Simulation summary

With DFT-HSE06, we obtain for Zr$_\text{In}$ in cubic indium oxide (remark: shallow levels aren't counted) a lowest-energy charge state throughout the bandgap of 1 e.
With DFT-HSE06, we obtain for P$_\text{Al}$ in zinc-blende aluminum phosphide (F-43m) an emission FWHM at 300 K for hole capture in charge state +1 of 0.34 eV.
With DFT-r2SCAN, we obtain for Nb4AuAl (Cmmm) a bare conduction-electron plasma energy E$_{p}$ of 5.21 eV, a minimum unscreened plasma energy over polarizations of 3.81 eV, an energy of the lowest-lying plasmon of 17.01 eV, a Q$_{LSP}$ (−ε′/ε″) at 633 nm of 0.24, a fraction of incident sunlight absorbed by an opaque specimen of 37 % and a T$_{vis}$ of a 10 nm film of 23 %.
Calculations on Co$_{2}$Al$_{9}$ (101) [P2$_{1}$/c] with a Sr (0001) [P6$_{3}$/mmc] overlayer with r2SCAN+rVV10 yield a W$_{sep}$ of 1.70 J m⁻², a shortest nearest-neighbour distance across the interface of 2.99 Å and a contact potential difference of -1.29 eV.
Calculations on BaAu$_{2}$Ga$_{3}$ (C2/m) with DFT-r2SCAN yield a number of electrons in occupied 4p states per Ga atom of 2.2 and an occupied Ga 4p band centre relative to E$_{F}$ of -3.38 eV.
Calculations on Zn$_{6}$P$_{5}$ (R-3c) with DFT-r2SCAN yield an interband ε$_{2}$ averaged over 800–2500 nm of 6.7.
Calculations on AgPb$_{2}$HCl$_{6}$ (P2$_{1}$/c) with r2SCAN+rVV10 yield a formation energy from the elements of -1.10 eV per atom.
With r2SCAN+DMFT at 600 K with a fixed double counting, we obtain for Ti$_{3}$MoN$_{4}$ (Pm-3m) a magnetic-ion contribution to the states at the poorer edge of the DMFT gap (0 if there is no gap or a wide band sets it) of 0.00 %.
Calculations on AuSi (C2/m) with DFT-r2SCAN yield a formation energy from the elements of -0.02 eV per atom.
Calculations on RbTl$_{2}$TiCl$_{6}$ (P-1) with DFT-HSE06 yield a calculated direct gap E$_{g}$^dir of 2.75 eV and a calculated band gap including spin-orbit coupling of 2.56 eV.
With DFT-r2SCAN, we obtain for Pd$_{3}$Cu$_{2}$In (Cmmm) a number of electrons in occupied 4d states per Pd atom of 9.4, an occupied Pd 4d band centre relative to E$_{F}$ of -3.01 eV, a number of electrons in occupied 3d states per Cu atom of 9.8, an occupied Cu 3d band centre relative to E$_{F}$ of -2.29 eV, a number of electrons in occupied 5s states per In atom of 1.1 and an occupied In 5s band centre relative to E$_{F}$ of -6.49 eV.
With DFT-PBEsol, we obtain for ScAlO$_{3}$ (scandium aluminate) (R-3) a min. optical phonon freq. at Γ (imag. as negative) of 231.9 cm-1, a mean clamped-ion dielectric constant of 4.173, a directionally averaged lattice thermal conductivity κ$_{L}$ at 300 K of 14.01 W m⁻¹ K⁻¹, a basal-plane (⊥ c) lattice thermal conductivity at T = 300 K of 13.88 W m⁻¹ K⁻¹, a κ$_{L}$ along the c axis at 300 K of 14.28 W m⁻¹ K⁻¹ and an orientation-averaged phonon thermal conductivity at 300 K for isotopically pure material of 14.02 W m⁻¹ K⁻¹.
With r2SCAN+rVV10, we obtain for C8H7Cl4N2O2 (P21/m) a calculated band gap E$_{g}$ of 0.00 eV.
With optB86b-vdW, we obtain for 1T-titanium ditelluride (P-3m1) a density of 6.34 g/cm³, an energy relative to competing phases of -28 meV per atom and a N(E$_{F}$) of 0.50 per eV per atom. As measured, it has a density of 6.26 g/cm³ (CdI2 type, X-ray diffraction).
Calculations on TiTaN (P4/mmm) with DFT-r2SCAN yield an imaginary part of the interband dielectric function at 0.5 eV of 50, an imaginary part of the interband dielectric function at 0.75 eV of 40, an imaginary part of the interband dielectric function at 1 eV of 33, an imaginary part of the interband dielectric function at 1.25 eV of 29, an imaginary part of the interband dielectric function at 1.5 eV of 22 and an imaginary part of the interband dielectric function at 2 eV of 19.
Calculations on Sc$_{4}$IrAg$_{3}$ (P4/mmm) with DFT-r2SCAN yield a colour parameter L* of 67, a CIE a* of 8, a CIELAB b* of 4 and a chroma (C*$_{ab}$) of 9.
With DFT-r2SCAN, we obtain for A15 V$_{3}$Sb (Pm-3n) a C11 of 349 GPa, a C12 of 107 GPa and a C44 of 68.6 GPa.
Calculations on KCu(CO$_{3}$)F (Pmc2$_{1}$) with DFT-r2SCAN yield a calculated band gap E$_{g}$ of 1.16 eV.
With DFT-r2SCAN, we obtain for NiAlSi (F-43m) a smallest principal value of ħω_p of 7.36 eV, an ω$_{p}$,mid/ω$_{p}$,max (principal values) of 1, a solar absorptance of a flat surface of 34 %, a luminous transmittance in daylight (10 nm film) of 68 %, a Q$_{LSP}$ (−ε′/ε″) at 633 nm of 0.68 and a reflectance (633 nm) of 39 %.
With DFT-PBEsol, we obtain for MgNbGa2 (P4/mmm) a calculated band gap E$_{g}$ of 0.00 eV.
Calculations on R3m NiS(10-11) on R-3m Bi(01-12) with r2SCAN+rVV10 yield a W$_{sep}$ of 0.486 J m⁻², a shortest nearest-neighbour distance across the interface of 2.70 Å and a contact potential difference of 1.44 eV.
With DFT-r2SCAN, we obtain for Sc$_{6}$Cu$_{5}$Zn (Cmmm) a volume-normalised absorption cross-section of a small spherical particle in water over 400–700 nm of 24 μm²/μm³ and a volume-normalised absorption cross-section of a small spherical particle in water over 700–1350 nm of 9.8 μm²/μm³.
Calculations on the (21-30) surface of 2H-BaMnO3 (P63/mmc) (ending in O over O, Ba and O, from the bulk band edges) with DFT-HSE06 yield a valence band maximum below the vacuum level of 6.64 eV.
With DFT-r2SCAN, we obtain for Fe$_\text{Ga}$–Si$_\text{Ga}$ in wurtzite gallium nitride an E$_{bind}$ for Fe$_\text{Ga}^{0}$ + Si$_\text{Ga}^{+}$ ⇌ (Fe$_\text{Ga}$-Si$_\text{Ga}$)$^{+}$ (energy cost of separating the pair) of 0.04 eV and an E$_{bind}$ for Fe$_\text{Ga}^{-}$ + Si$_\text{Ga}^{+}$ ⇌ (Fe$_\text{Ga}$-Si$_\text{Ga}$)$^{0}$ (energy cost of separating the pair) of 0.60 eV.